Simulation summary

SevenNet-0 (machine-learned potential) run on PtCuO2 in R-3m finished: unit cell volume (hexagonal axes, 12 atoms) = 132.3 Å³
r2SCAN meta-GGA run on Ti3SnB in Pm-3m finished: unit cell volume = 79.70 Å³, number of formula units Z = 1
r2SCAN meta-GGA run on Zr2PdNiZn2In2 in P-4m2 finished: unit cell volume (8 atoms) = 136.8 Å³
r2SCAN meta-GGA run on Li4BaSrCaSi2N6 in P1 finished: cell volume V = 197.1 Å³, number of formula units Z = 1, volume per atom = 13.14 Å³
r2SCAN meta-GGA run on ScIr2Ga in Fm-3m finished: cell volume V = 240.9 Å³, number of atoms in the cell = 16, volume per atom = 15.06 Å³
MS0 run on KOsF6 in R-3 finished: cell volume V (hexagonal axes, Z = 3) = 357.5 Å³
DFT (PBE) run on elpasolite CLLC in Fm-3m finished: cell volume V = 1274 Å³, number of formula units Z = 4
CHGNet 0.3.0 (machine-learned potential) run on altaite (lead telluride) finished: unit cell volume (Z = 4) = 284.2 Å³
SevenNet-0+D3(BJ) (machine-learned potential) run on LiAgF2 in Pmn21 (remark: doubtful: it relaxed to a cell whose proportions differ from the given one's by over 8%) finished: volume of the unit cell = 103.6 Å³, number of atoms in the cell = 8
r2SCAN meta-GGA run on diopside (calcium magnesium metasilicate) in C2/c finished: unit cell volume = 438.0 Å³, number of atoms in the cell = 40
r2SCAN meta-GGA run on Y5Pt3 in P63/mcm finished: volume of the conventional unit cell (16 atoms) = 382.6 Å³
DFT (PBEsol) run on Ti5Cu3 in P4/mmm finished: unit-cell volume (8 atoms) = 116.8 Å³
MACE-MPA-0 (machine-learned potential) run on Nb4NiPt in P4mm finished: unit cell volume = 98.90 Å³, number of formula units Z = 1
r2SCAN meta-GGA run on MnSc7Cl12 in R-3 finished: unit cell volume (hexagonal axes) = 1408 Å³, number of formula units Z = 3, volume per atom = 23.47 Å³
DFT (PBEsol) run on TaNb2P3 in P2/m finished: conventional cell volume (Z = 2) = 191.1 Å³
WC run on B2 TiRu finished: cell volume V (2 atoms) = 28.57 Å³
EAM (force field) run on Ta5W in P2/m finished: volume of the unit cell (Z = 1) = 105.5 Å³, volume per atom = 17.58 Å³
r2SCAN+rVV10 run on ordered Cs0.6Rb0.2K0.2I in R3m finished: volume of the conventional unit cell (hexagonal axes) = 1559 Å³, number of atoms in the cell = 30
r2SCAN meta-GGA run on Ta4W3Mo4 in C2/m finished: volume of the conventional unit cell = 361.6 Å³, number of formula units Z = 2, volume per atom = 16.44 Å³
DFT (PBE) run on L21 FeCo2Ge finished: volume of the unit cell = 189.0 Å³, number of atoms in the cell = 16
WC run on CsAuHgTe2 in Cmme (remark: doubtful: it relaxed to a cell whose proportions differ from the given one's by over 8%) finished: unit cell volume (Z = 4) = 659.6 Å³, volume per atom = 32.98 Å³
r2SCAN0 run on nickel phosphorus trisulfide in C2/m finished: volume of the conventional unit cell (20 atoms) = 396.4 Å³, volume per atom = 19.82 Å³
r2SCAN meta-GGA run on L12 FeNi3 in Pm-3m finished: unit cell volume = 43.40 Å³, number of atoms in the cell = 4, volume per atom = 10.85 Å³
r2SCAN meta-GGA run on Na2AgRhCl6 in R3 finished: volume of the unit cell (hexagonal axes, 30 atoms) = 742.8 Å³
MACE-MPA-0+D3(BJ) (machine-learned potential) run on SrAl2HfO6 in P4/mmm finished: conventional cell volume = 100.7 Å³, number of atoms in the cell = 10, volume per atom = 10.07 Å³
DFT-LDA run on Nb4B2SnO in P-6m2 finished: unit cell volume = 108.9 Å³, number of atoms in the cell = 8, volume per atom = 13.61 Å³
DFT (PBEsol) run on SnGe in F-43m finished: conventional cell volume = 241.5 Å³, number of formula units Z = 4, volume per atom = 30.19 Å³
HSE06 hybrid DFT run on NaAcPb2S4 in I4/mmm finished: unit cell volume (Z = 2) = 427.8 Å³, volume per atom = 26.74 Å³
TM run on PtVGeSi in P4mm finished: volume of the conventional unit cell = 56.64 Å³, number of formula units Z = 1
PET-OMat-S (machine-learned potential) run on hafnium oxide in Pca21 finished: conventional cell volume = 135.0 Å³, number of formula units Z = 4
r2SCAN meta-GGA run on tin dioxide in I-42d finished: unit cell volume = 269.2 Å³, number of formula units Z = 4, volume per atom = 22.43 Å³
r2SCAN0 run on tetraindium triselenide in Pnnm finished: cell volume V = 800.0 Å³, number of formula units Z = 4